Simulation summary

crystal, symmetry, theory, mobility of holes at 600 K by AMSET [cm²/(V s)], peak power factor with holes at 600 K by AMSET [μW/(cm K²)], Seebeck coefficient with 10¹⁹ holes per cm³ at 600 K by AMSET [μV/K], peak figure of merit with holes at 600 K for an assumed lattice, mobility of holes at 600 K by AMSET along the second-best axis [cm²/(V s)], rate at which polar phonons scatter holes in the pure crystal at 600 K [per ps]
GaZn2LiS4, "I-42m, no. 121", "AMSET without the carriers' screening of phonons (r²SCAN's bands fitted to HSE06's, with spin-orbit coupling)", 8, 14.0, 479, 0.52, 7, 221.6
pyroxene-type GaBiO3, -, "AMSET without the carriers' screening of phonons (r²SCAN's bands fitted to HSE06's, with spin-orbit coupling)", 1, 3.0, 503, 0.16, 1, 748.0